First-principles data

formula  symmetry  method  remark  result
tetragonal SnGeO2  P4mm  r²SCAN  -  total spin moment per formula unit 0.00 μB
tetragonal Ta8ZrS  P4/nmm  PBE  -  net moment 0.00 μB/formula unit
Mg(OH)2  P41212  r²SCAN+D3  -  magnetic moment 0.00 μB per formula unit
tetragonal FeNb5  P4/mmm  MS0  doubtful  net moment per formula unit 0.41 μB
tetragonal Fe2BaKO6  P4/mmm  r²SCAN  -  magnetic moment 7.82 μB/formula unit
tetragonal Al3Zn2Mn8Nb3  I4/mmm  r²SCAN  -  magnetic moment 22.34 μB per formula unit
trigonal CuRaLiF6  P312  r²SCAN  -  total spin moment 0.00 μB/formula unit
monoclinic Cu2NaRb9O6  C2/m  r²SCAN+rVV10  -  total moment μ_tot 0.00 μB per formula unit
tetragonal NiPt3  P4/mmm  PBEsol+SOC  -  magnetic moment 1.12 μB/formula unit
cubic Ta2Ti  Fd-3m  r²SCAN  another spin order may be lower  net magnetisation per formula unit 1.39 Bohr magnetons
orthorhombic RhYGe2  Immm  r²SCAN  -  total spin moment per formula unit 0.00 μB
α-Li2O  -  r²SCAN  -  total spin moment 0.00 μB/formula unit
Cd4BeO5  P21  r²SCAN  -  net magnetic moment 0.00 μB/formula unit
hexagonal MoBaSe3  P63/mmc  HSE06  another spin order may be lower  magnetic moment per formula unit 1.59 μB
tetragonal ZnNiK2F6  P4/mmm  r²SCAN  -  total magnetic moment per formula unit 0.00 μB
orthorhombic GaHg5P2O  Pna21  r²SCAN+rVV10  -  net moment 0.00 μB/formula unit